- ordered Hg₀.₅Cd₀.₅O [No. 166], 600 K: r²SCAN isochoric heat capacity 2.41 MJ/(m³ K), cubic forces at classical thermal displacements percent of harmonic 29
- LiSr₂ReO₆ [No. 87], 300 K: r²SCAN isochoric heat capacity 2.67 MJ/(m³ K), cubic forces at classical thermal displacements percent of harmonic 16